First-principles data

Task: estimate the HSE06 result for Be on the B site in Ca5B3O9F [No. 8] (site 4b at 0.42 0.3 0.05).
Answer: acceptor ionization energy (0/-1) 1.24 eV and charge-state transition level (0/-1) under the CBM 4.80 eV